First-principles data

[r2SCAN] CrMnO3 [Pna21]: calculated gap between filled and empty bands at the mesh's k-points, which can be wider than the band gap (0 if under 0.1 eV) = 0.00 eV